Computed values

LuY8Mn7O24 in P-1 | r2SCAN+U | volume of the unit cell: 464.4 Å³ | number of atoms in the cell: 40
Ta2VSi6 in C222 | MACE-MPA-0 (machine-learned potential) | volume of the unit cell: 251.4 Å³ | number of formula units Z: 2 | volume per atom: 13.97 Å³
In2SnTe3S2 in P1 | DFT (r2SCAN) | volume of the unit cell: 298.5 Å³ | number of formula units Z: 1
ThMgAsN in R-3m | DFT (r2SCAN) | volume of the unit cell (hexagonal axes, 24 atoms): 487.4 Å³ | volume per atom: 20.31 Å³